DFT results

Compound  Space group  System  Method  Remark  Result
tetragonal F1 Pb3 Sr5  I4/mcm, tetragonal  -  r2SCAN  -  rigidity modulus 22 GPa; elastic modulus (E) 53 GPa
orthorhombic Ca1 O4 Sc2  Pnma, orthorhombic  -  r2SCAN  -  per-axis rms displacement of Ca atoms from equilibrium at 298 K 0.076 angstrom; per-axis rms displacement of Sc atoms from equilibrium at 298 K 0.062 angstrom; per-axis rms displacement of O atoms from equilibrium at 298 K 0.073 angstrom
cubic Cu3 O12 Pt4 Y1  Im-3, cubic  -  HSE06  -  magnitude of the largest Cu magnetic moment within atomic spheres 0.69 Bohr magnetons; magnitude of the largest Pt magnetic moment within atomic spheres 0.14 Bohr magnetons
Cu5O2(SeO3)2Cl2  P21/c  -  r2SCAN  -  hole band mass in a direction inclined at 8° to [100] 7.7 m_e; hole effective mass at 8 degrees from the direction perpendicular to the ab plane 24 m_e; hole mass along the b-axis 31 m_e
Ba2MnTiO6  R-3m  -  r²SCAN+U  -  O 2p electron count per atom (filled states) 5.1; barycentre of the filled part of the O 2p band referenced to the valence band edge Ev -2.15 eV
orthorhombic N4 Na2 O8 Pd1  Pna2₁, orthorhombic  -  r2SCAN  -  me* (DOS) 5.4 m_e; Nc at 300 K 3.1e+20 cm^-3; energy separation to the next conduction band 0.00 eV; effective mass of holes 16 m_e; hole density-of-states effective mass 15 m_e; hole effective density of states (Nv) at 300 K 1.5e+21 cm^-3
orthorhombic Bi1 O7 Y3  Cmcm, orthorhombic  -  DD-r²SCANH  -  calculated band gap 3.7 eV
tetragonal Cd2 O4 Ti1  P4₃22, tetragonal  -  HSE06  -  calculated band gap 3.4 eV
triclinic O7 Ti4  P1, triclinic  -  r²SCAN+U shifted to the HSE06 gap  -  calculated onset–gap separation (E_onset − E_gap) 0.08 eV; lowest photon energy with direct absorption coefficient α_dir ≥ 10 μm⁻¹ 1.43 eV; absorption coefficient at 589 nm from direct transitions 19 per μm; ideal solar cell efficiency η (thickness L = 0.5 μm, direct absorption) 30.2 %
rhombohedral B1 In1 P1 Sb1  R3m, rhombohedral  -  MACE-MPA-0 (machine-learned potential)  -  lowest zone-center optical phonon frequency (negative if imaginary) 21.57 cm^-1
hexagonal Sn3 Y5  P6₃/mcm, hexagonal  (10-11)-oriented surface, terminated by Y over Sn  r2SCAN  -  surface energy γ 1.2 J/m^2
monoclinic ordered Rb₀.₅K₀.₅FeI₄  C2/m, monoclinic  -  HSE06  -  calculated band gap 2.2 eV
monoclinic Se3 Tl2 Zr1  P2₁/m, monoclinic  -  HSE06  -  calculated band gap 1.0 eV
orthorhombic RuSb₂(101) on cubic Sc₂O₃(100)  -  -  r²SCAN+rVV10 with HSE06 band edges  -  VBM of the film relative to the substrate 3.07 eV; CBM of the film relative to the substrate -2.10 eV
trigonal Ga2 Ge2 Y1  P-3m1, trigonal  -  r2SCAN  -  Y 4d electron count per atom (filled states) 2.0; occupied Y 4d band centre relative to EF -2.93 eV; Ga 4s electron count per atom (filled states) 1.1; occupied Ga 4s band centre relative to EF -6.78 eV; Ga 4p electron count per atom (filled states) 1.9; occupied Ga 4p band centre relative to EF -4.61 eV
TlLuTe2  R-3m  at 300 K  r²SCAN+rVV10  -  lattice thermal conductivity along the a axis 1.4 W m-1 K-1; κL along b 1.4 W m-1 K-1; lattice thermal conductivity κl in the c direction 1.2 W m-1 K-1
trigonal As1 Mg2 Sc1 Se2  P3m1, trigonal  -  HSE06  -  calculated band gap 1.4 eV
rhombohedral Al1 Au4 Ca1 Zn2  R-3m, rhombohedral  -  r2SCAN  -  Au 5d electron count per atom (filled states) 9.7; occupied Au 5d band centre relative to EF -5.13 eV; Zn 3d electron count per atom (filled states) 10; occupied Zn 3d band centre relative to EF -7.67 eV; Al 3p electron count per atom (filled states) 2.7; occupied Al 3p band centre relative to EF -4.65 eV
Co2Si-type Ni₂Ge(101) deposited on monoclinic La₂Si₂O₇(001)  -  -  r²SCAN+rVV10 with HSE06 band edges  this method failed a lab check: a barrier's change between two metals on one substrate  Schottky barrier to the conduction band 3.03 eV; Schottky barrier to the valence band 3.92 eV
Al₃Sc(111)/BeAl₂O₄(100)  -  -  r²SCAN+rVV10 with HSE06 band edges  -  Schottky barrier to the conduction band 3.46 eV
trigonal CrCmPoO₆  P-31c, trigonal  -  r²SCAN shifted to the HSE06 gap  -  calculated onset–gap separation (E_onset − E_gap) 0.04 eV; lowest photon energy with direct absorption coefficient α_dir ≥ 10 μm⁻¹ 2.08 eV; absorption coefficient at 589 nm from direct transitions 13 per μm; ideal solar cell efficiency η (thickness L = 0.5 μm, direct absorption) 27.3 %
Fr2NaEuF6  Fm-3m  -  r²SCAN shifted to the HSE06 gap  -  lowest photon energy with direct absorption coefficient α_dir ≥ 10 μm⁻¹ 8.29 eV; absorption coefficient at 589 nm from direct transitions 0.00 per μm; ideal solar cell efficiency η (thickness L = 0.5 μm, direct absorption) 0.0 %
ilmenite-type ZnSiO₃  -  -  r2SCAN  -  κL along a at 300 K (BTE, r2SCAN) 14.60 W m-1 K-1; κ_lat,b (300 K, BTE, r2SCAN) 14.60 W m-1 K-1; phonon thermal conductivity along the c axis at 300 K from r2SCAN Boltzmann transport calculations 8.47 W m-1 K-1; cutoff MFP giving half of the total lattice thermal conductivity at 300 K by the BTE with the r2SCAN meta-GGA 47.6 nm; lattice contribution to the thermal conductivity at 300 K (directional average, single isotope per element, r2SCAN + BTE) 12.86 W m-1 K-1; four-phonon (4ph) share of scattering among the phonons responsible for heat transport at 300 K from the Peierls–Boltzmann equation in r2SCAN 8.4 %
Nb₃Au in contact with 4H-SiC(0001)  -  -  r2SCAN  -  interfacial energy γ 1.70 J/m^2
hexagonal Mg3 Pd2 Pt1 Zn3  P-62m, hexagonal  -  r2SCAN  -  Mg-site Vzz -1.47 ×10²¹ V/m²; ηQ(Mg) 0.56; magnitude of the Mg quadrupole coupling constant 7.07 MHz; maximum magnesium nuclear quadrupole resonance (NQR) frequency 2.01 MHz; Pd-site Vzz -5.05 ×10²¹ V/m²; ηQ(Pd) 0.00
Rb2K2SeS  Pmn21  -  MACE-MPA-0 (machine-learned potential)  -  bulk modulus 18 GPa
tetragonal Bi1 Pd1 Rh1  P4/nmm, tetragonal  -  r2SCAN  -  D(EF) with spin-orbit interaction 0.28 per eV per atom
orthorhombic In5 Ti3  Pmmm, orthorhombic  -  r2SCAN  -  lowest zone-center optical phonon frequency (negative if imaginary) 78.76 cm^-1
tetragonal C₈H₂₄FeN₂Se₁₀Sn₄  I-4, tetragonal  -  r²SCAN+rVV10  -  effective mass of electrons 0.69 m_e
orthorhombic Ca1 Cu1 Lu1 Se3  Cmcm, orthorhombic  -  r2SCAN  -  average QTAIM atomic volume of Ca 14.3 Å³; average QTAIM atomic volume of Lu 14.2 Å³; average QTAIM atomic volume of Cu 14.0 Å³; average QTAIM atomic volume of Se 31.0 Å³
monoclinic Rb2 S6 Sb2 U1  C2/m, monoclinic  -  HSE06  -  calculated band gap 2.2 eV
tetragonal Cu1 Ga1 Se4 Si1  I-4, tetragonal  temperature: 600 K  r2SCAN  -  lattice thermal conductivity along the a axis 2.9 W m-1 K-1; κL along b 2.9 W m-1 K-1; lattice thermal conductivity κl in the c direction 4.1 W m-1 K-1